First-principles data

| formula | symmetry | theory | formation energy [eV/atom] |
|---|---|---|---|
| Na4SiTe4 | P-43m | SCAN | -0.70 |
| F₂GeI₂O₆ | P2₁ | r2SCAN+rVV10 | -1.07 |
| SSe₇Sn₃Ti | P3m1 | optB88-vdW | -0.51 |
| B₃N₂Sb | P-4m2 | DFT (PBEsol) | -0.12 |
| F₆GdK₂Rb | C2/m | r2SCAN meta-GGA | -3.50 |
| Au₆Bi₂In₃Sb | P1 | r2SCAN meta-GGA | -0.11 |
| Y4PtZn2Al | R-3m | r2SCAN meta-GGA | -0.67 |
| LiCd2InSe4 | I-42m | DFT (PBEsol) | -0.70 |
| Co₉Ga₂Zn | P4/mmm | PET-OMat-S (machine-learned potential) | -0.01 |
| Mo₃Na₂O₁₂Zr | C2/c | r2SCAN meta-GGA | -2.43 |
| Ba₄Ga₄Se₁₂Sn | P-42₁c | AM05 | -1.18 |
| CoHfIrZn | F-43m | r2SCAN meta-GGA | -0.53 |